Simulation summary

Within DFT-PBEsol, Al2PAs in P-4m2 is found to have a frequency of the lowest Γ-point optical mode (negative values denote imaginary frequencies) of 83.68 cm^-1, an average linear CTE at 300 K of 3.433 ppm/°C, a mode-averaged Grüneisen parameter at T = 300 K of 0.498, an isobaric heat capacity at 300 K of 85.68 J/(mol K) and a S_298.15 of 97.76 J/(mol K). Within DFT-PBEsol, chalcopyrite CuInSe2 is found to have a frequency of the lowest Γ-point optical mode (negative values denote imaginary frequencies) of 55.09 cm^-1, an average linear CTE at 300 K of 6.555 ppm/°C, a mode-averaged Grüneisen parameter at T = 300 K of 0.758, an isobaric heat capacity at 300 K of 95.96 J/(mol K) and a S_298.15 of 158.72 J/(mol K). Experiment gives CuInSe2 (I-42d) a linear thermal expansion coefficient of 6.6 10⁻⁶/K (chalcopyrite, 300 K) and a standard entropy of 163 J/(mol K) (298 K, EMF). Within DFT-PBEsol, CaCd2As2 in P-3m1 is found to have a frequency of the lowest Γ-point optical mode (negative values denote imaginary frequencies) of 63.82 cm^-1, an average linear CTE at 300 K of 15.25 ppm/°C, a CTE perpendicular to c at 300 K of 12.71 ppm/°C, a linear thermal expansion coefficient parallel to the c axis at 300 K of 20.34 ppm/°C, a mode-averaged Grüneisen parameter at T = 300 K of 1.494 and an isobaric heat capacity at 300 K of 122.85 J/(mol K). Within DFT-PBEsol, Li2PdAl in F-43m is found to have a frequency of the lowest Γ-point optical mode (negative values denote imaginary frequencies) of 204.7 cm^-1, an average linear CTE at 300 K of 16.91 ppm/°C, a mode-averaged Grüneisen parameter at T = 300 K of 1.451, an isobaric heat capacity at 300 K of 88.36 J/(mol K) and a S_298.15 of 99.36 J/(mol K). In4P3Sb in I-42m was studied in PET-OMAD-S (machine-learned potential), where its frequency of the lowest Γ-point optical mode (negative values denote imaginary frequencies) equals 55.34 cm^-1, its average linear CTE at 300 K equals 7.423 ppm/°C, its mode-averaged Grüneisen parameter at T = 300 K equals 0.906, its isobaric heat capacity at 300 K equals 185.76 J/(mol K) and its S_298.15 equals 283.84 J/(mol K). NiAs-type PtSn in P63/mmc (at 4 GPa) was studied in DFT-PBEsol, where its frequency of the lowest Γ-point optical mode (negative values denote imaginary frequencies) equals 83.42 cm^-1, its average linear CTE at 300 K equals 7.873 ppm/°C, its CTE perpendicular to c at 300 K equals 8.437 ppm/°C, its linear thermal expansion coefficient parallel to the c axis at 300 K equals 6.747 ppm/°C, its mode-averaged Grüneisen parameter at T = 300 K equals 1.901 and its isobaric heat capacity at 300 K equals 49.38 J/(mol K). As measured, PtSn (P63/mmc) at ambient pressure has a heat capacity of 50.2 J/(mol K) (298.15 K). Within PET-OMAD-S (machine-learned potential), NiCuAl in P3m1 is found to have a frequency of the lowest Γ-point optical mode (negative values denote imaginary frequencies) of 114.4 cm^-1, an average linear CTE at 300 K of 14.36 ppm/°C, a CTE perpendicular to c at 300 K of 14.06 ppm/°C, a linear thermal expansion coefficient parallel to the c axis at 300 K of 14.95 ppm/°C, a mode-averaged Grüneisen parameter at T = 300 K of 1.959 and an isobaric heat capacity at 300 K of 69.75 J/(mol K). Within DFT-PBEsol, Al3P2Sb in P3m1 is found to have a frequency of the lowest Γ-point optical mode (negative values denote imaginary frequencies) of 58.34 cm^-1, an average linear CTE at 300 K of 2.938 ppm/°C, a CTE perpendicular to c at 300 K of 3.116 ppm/°C, a linear thermal expansion coefficient parallel to the c axis at 300 K of 2.583 ppm/°C, a mode-averaged Grüneisen parameter at T = 300 K of 0.408 and an isobaric heat capacity at 300 K of 129.30 J/(mol K).